First-principles data

MgSiO3 post-perovskite, at 600 K by r²SCAN → median group velocity of heat-carrying phonons along the direction of lowest thermal conductivity 4.3 km/s, median lifetime of phonons carrying heat along the worst-conducting direction 1.9 ps
Y2Ni3Si5 (space group Ibam, #72) by r²SCAN → ε′(633 nm) 3.8, absorptive part ε2 of the complex permittivity for 633 nm light 18
La2TaNbO2N4 (space group P1, #1), (010) surface plane by r²SCAN → γ_surf 1.63 J m-2
SrNi2Sb2 (space group I4/mmm, #139) by r²SCAN → ρ 7.00 g/cm³
wurtzite AlN (space group P63mc), interstitial Mn by DD-RSH-CAM → donor level (+1/0) above Ev 5.31 eV, donor level (+1/0) below Ec 1.16 eV
Ba2AlS4 (space group P-1, #2), (001) surface plane, terminated by Ba over S, from the bulk band edges by HSE → surface electron affinity χ 1.35 eV
Ba2CaRuO6 (space group Fm-3m, #225), (100) surface plane, terminated by CaRuO4 over O by r²SCAN → work function Φ 4.54 eV
La5NiGe3 (space group P63/mcm, #193) by r²SCAN → lanthanum 5d occupation number per atom 2.0, lanthanum 5d band centre (filled states only, Fermi level at zero) -1.93 eV, lanthanum 4f occupation number per atom 0.2, lanthanum 4f band centre (filled states only, Fermi level at zero) -1.40 eV, nickel 3d occupation number per atom 8.9, nickel 3d band centre (filled states only, Fermi level at zero) -2.11 eV
CaVTeO6 (space group P-31c, #163) by r²SCAN → vibrational Helmholtz energy A_vib at 50 K 72 meV atom⁻¹, vibrational Helmholtz energy A_vib at 100 K 70 meV atom⁻¹, vibrational Helmholtz energy A_vib at 200 K 62 meV atom⁻¹, vibrational Helmholtz energy A_vib at 298 K 47 meV atom⁻¹, vibrational Helmholtz energy A_vib at 600 K -35 meV atom⁻¹, vibrational Helmholtz energy A_vib at 1000 K -197 meV atom⁻¹
Cs3SO4F (space group P-43m, #215) by G0W0+BSE → electron–hole binding energy of the lowest direct excitonic state 1.367 eV, index of refraction at 589 nm (excitons included) 1.547
Sr7Al16GeSi16O64 (space group P1, #1) by GGA-PBEsol → ρ 3.05 g/cm³, formation energy ΔEcp relative to the most competing phases 23 meV atom⁻¹
CaIn2Bi (space group P4mm) by r²SCAN+rVV10 → bulk modulus K 33 GPa